{"formula": "orthorhombic Sc3Pd4P4", "sg": "Immm, orthorhombic", "xc": "DFT (r2SCAN)", "conventional cell volume [Å³]": 345.6, "number of atoms in the cell": 22}
{"formula": "trigonal LaYPt2Si2", "sg": "P-3m1, trigonal", "xc": "DFT (r2SCAN)", "conventional cell volume (6 atoms) [Å³]": 127.0}
{"formula": "orthorhombic Nb4GaB", "sg": "Cmcm, orthorhombic", "xc": "DFT (r2SCAN)", "conventional cell volume [Å³]": 366.0, "number of formula units Z": 4}
{"formula": "Sc2In2C", "sg": "R-3m", "xc": "r²SCAN+rVV10", "conventional cell volume (hexagonal axes) [Å³]": 299.8, "number of atoms in the cell": 15}
{"formula": "orthorhombic TaW7", "sg": "Cmmm, orthorhombic", "xc": "DFT (PBEsol)", "conventional cell volume [Å³]": 254.2, "number of atoms in the cell": 16, "volume per atom [Å³]": 15.89}
{"formula": "monoclinic InSbSe2", "sg": "C2/m, monoclinic", "xc": "hybrid DFT (HSE06)", "conventional cell volume [Å³]": 487.1, "number of atoms in the cell": 16}
{"formula": "In2Te3", "sg": "Imm2", "xc": "rVV10", "conventional cell volume [Å³]": 372.1, "number of formula units Z": 2}
{"formula": "paracostibite cobalt antimony sulfide", "xc": "DFT (r2SCAN)", "conventional cell volume [Å³]": 403.2, "number of atoms in the cell": 24, "volume per atom [Å³]": 16.80}
{"formula": "4H-Cu", "sg": "P63/mmc", "xc": "MEAM (force field)", "conventional cell volume [Å³]": 47.20, "number of atoms in the cell": 4}
{"formula": "γ-VH2", "sg": "Fm-3m", "xc": "DFT (r2SCAN)", "conventional cell volume [Å³]": 73.41, "number of formula units Z": 4, "volume per atom [Å³]": 6.117}
{"formula": "cubic ScGaBr6", "sg": "Fm-3m, cubic", "xc": "DFT (PBEsol)", "conventional cell volume (32 atoms) [Å³]": 1087, "volume per atom [Å³]": 33.96}
{"formula": "orthorhombic V6Mo3ZnRu2", "sg": "Immm, orthorhombic", "xc": "DFT (PBEsol)", "conventional cell volume [Å³]": 325.5, "number of formula units Z": 2, "volume per atom [Å³]": 13.56}
{"formula": "rhombohedral Ba3Co10O17", "sg": "R-3m, rhombohedral", "xc": "r²SCAN+U", "conventional cell volume (hexagonal axes) [Å³]": 1001, "number of atoms in the cell": 90}
{"formula": "tetragonal ZnAlBS4", "sg": "I-4, tetragonal", "xc": "OFR2", "conventional cell volume [Å³]": 257.6, "number of formula units Z": 2}
{"formula": "Ti2SnN", "sg": "R-3m", "xc": "hybrid DFT (HSE06)", "conventional cell volume (hexagonal axes, 12 atoms) [Å³]": 174.2, "volume per atom [Å³]": 14.52}
{"formula": "tetragonal GaPaTe", "sg": "I4/mmm, tetragonal", "xc": "r²SCAN+rVV10", "conventional cell volume [Å³]": 296.8, "number of atoms in the cell": 12}